Simulation summary

When spinel CdIn₂O₄ in Fd3̄m, No. 227 is calculated with PBE, the unit cell volume (Z = 8) is 804.3 Å³. When wurtzite GaN in P6₃mc, No. 186 is calculated with PBEsol, the unit cell volume is 45.49 Å³, the number of formula units Z is 2 and the volume per atom is 11.37 Å³. When tetragonal FeCo₃Ga₂ in P4/mmm, No. 123 is calculated with r2SCAN (remark: doubtful), the unit cell volume (6 atoms) is 69.80 Å³. When orthorhombic Y₃IrSi₂ in Pnma, No. 62 is calculated with r2SCAN, the unit cell volume is 545.5 Å³, the number of atoms in the cell is 24 and the volume per atom is 22.73 Å³. When BaPF in P2221 is calculated with r2SCAN, the unit cell volume (Z = 4) is 302.4 Å³ and the volume per atom is 25.20 Å³. When Ba2PdAuSb2 in P-6m2 is calculated with r2SCAN+rVV10, the unit cell volume is 181.4 Å³, the number of atoms in the cell is 6 and the volume per atom is 30.23 Å³. We ran r2SCAN on Na5Cd12In12 in I-43m and found that its unit cell volume is 1395 Å³, its number of atoms in the cell is 58 and its volume per atom is 24.05 Å³. When La2Zr2O7 in C2/m is calculated with r2SCAN, the unit cell volume is 401.1 Å³ and the number of formula units Z is 2. We ran PBEsol+D3 on rhombohedral ordered Ga₀.₂₅Al₀.₇₅P₀.₅Sb₀.₅ in R3m, No. 160 and found that its unit cell volume (hexagonal axes) is 589.2 Å³, its number of atoms in the cell is 24 and its volume per atom is 24.55 Å³. We ran PET-OMat-S (machine-learned potential) on monoclinic ZnAlGaSe₂Te₂ in C2, No. 5 and found that its unit cell volume (Z = 2) is 397.8 Å³ and its volume per atom is 28.42 Å³. We ran PET-MAD-S 1.6 (machine-learned potential) on tetragonal ordered Pt₃Al₀.₅In₀.₅ in I4/mmm, No. 139 and found that its unit cell volume is 247.8 Å³ and its number of atoms in the cell is 16. When monoclinic ZnCdSSe in Cm, No. 8 is calculated with r2SCAN, the unit cell volume is 383.9 Å³, the number of formula units Z is 4 and the volume per atom is 24.00 Å³.